Nb1 W6 [C2/m, No. 12] by r2SCAN → volume of the unit cell 226.8 Å³, number of formula units Z 2
K1 Se2 Sm1 [R$\bar{3}$m, No. 166] by PBEsol → volume of the unit cell (hexagonal axes, Z = 3) 355.3 Å³
Pt1 Rh1 [R$\bar{3}$m, No. 166] by r2SCAN+SOC → volume of the unit cell (hexagonal axes, Z = 3) 87.09 Å³
Al2 B6 Sc1 [P6/mmm, No. 191] by r2SCAN → volume of the unit cell 80.10 Å³, number of formula units Z 1, volume per atom 8.900 Å³
Ag2 Cu2 Li1 [Cmcm, No. 63] by PBEsol → volume of the unit cell 277.5 Å³, number of formula units Z 4, volume per atom 13.87 Å³
Cd6 S1 Se2 Te3 [Pmm2, No. 25] by LDA → volume of the unit cell 358.3 Å³, number of atoms in the cell 12
α-BaZn$_{2}$As$_{2}$ by r2SCAN → volume of the unit cell 463.4 Å³, number of formula units Z 4
O12 Pu3 Rb4 Y1 [I4/mmm, No. 139] by r2SCAN → volume of the unit cell 636.4 Å³, number of formula units Z 2
Mo2 S4 Se4 Sn1 Ta1 [P3m1, No. 156] by PBE+D3(BJ) → volume of the unit cell 239.3 Å³, number of formula units Z 1
In2AlSb3 [I-4m2] by PBEsol → volume of the unit cell (12 atoms) 392.9 Å³
C40 CrSi2 [P6222] by HSE06 → volume of the unit cell (Z = 3) 102.9 Å³
Al1 Co1 F6 [R$\bar{3}$, No. 148] by MACE-MPA-0 (machine-learned potential) → volume of the unit cell (hexagonal axes) 311.7 Å³, number of formula units Z 3
Ag3 In2 [P$\bar{3}$m1, No. 164] by WC → volume of the unit cell (5 atoms) 102.6 Å³, volume per atom 20.52 Å³
Mg1 Na2 S4 Si1 [I$\bar{4}$2m, No. 121] by HSE06 → volume of the unit cell 324.2 Å³, number of formula units Z 2
La2 Pd1 Rh2 [P4/mbm, No. 127] by PET-MAD-S 1.6 (machine-learned potential) → volume of the unit cell (10 atoms) 213.3 Å³
C$_{14}$H$_{20}$CoSi$_{2}$ [P2$_{1}$, No. 4] by r2SCAN+rVV10 → volume of the unit cell 694.9 Å³, number of atoms in the cell 74, volume per atom 9.390 Å³